Computed values

crystal, symmetry, system, theory, remark, result
ordered PbS0.25Te0.75, C2/m, -, r2SCAN, -, V/N 32.6 Å^3/atom
BaAl2Si2, P-3m1, -, r2SCAN, -, color coordinate L* 70; CIE 1976 a* coordinate -1; CIE 1976 b* coordinate -7; metric chroma C*_ab 8
ScHf2Co3, P4/mmm, -, r2SCAN, -, volume-normalised absorption cross-section of a small spherical particle in water over 400–700 nm 10 μm²/μm³; volume-normalised absorption cross-section of a small spherical particle in water over 700–1350 nm 8.0 μm²/μm³
RbAgAc2F8, Pmmm, -, HSE06, -, calculated bandgap 5.41 eV
CrRh2Ir4, P-31m, -, r2SCAN, -, B_0 301 GPa
ordered Sc0.25In0.25Al0.5N, P-4m2, +0.8% biaxial strain parallel to (001), r2SCAN, -, calculated bandgap 2.38 eV
lithium aluminum diselenide (LiAlSe2), Pna21, -, r2SCAN, -, shear modulus G 20 GPa; modulus of elasticity 51 GPa
Ag3TlGa2S6, I-4, on the lattice of Ag3TlGa2Se6, PET-OMAD-S (machine-learned potential), -, B_0 30 GPa
"glassy SiAlBOxNy (Si:Al:B = 60:25:15, O:N = 58:42)", -, -, r2SCAN with HSE06's shift, a learned potential made the glass, calculated optical gap E_opt from Tauc extrapolation 5.323 eV; refractive index n at λ = 633 nm 1.736
Pt on amorphous HfO2, -, -, r2SCAN, a learned potential made the glass, electrode work function (WF) after interface cleavage 5.377 eV; W_sep (unrelaxed) 1.492 J/m²
Au2Ga on GaP(001), -, -, r2SCAN, -, interfacial energy γ 0.52 J/m²
HfNi2Pt, P4/mmm, -, r2SCAN, -, B_0 216 GPa